Simulation summary

According to HSE06+SOC, conduction electrons in cesium trifluoromethoxide (P2_1/c) has a Seebeck coefficient at room temperature and a carrier concentration of 1e+18 cm⁻³ of -414 μV K⁻¹, a Seebeck coefficient at room temperature and a carrier concentration of 1e+19 cm⁻³ of -222 μV K⁻¹ and a Seebeck coefficient at room temperature and a carrier concentration of 1e+20 cm⁻³ of -73 μV K⁻¹.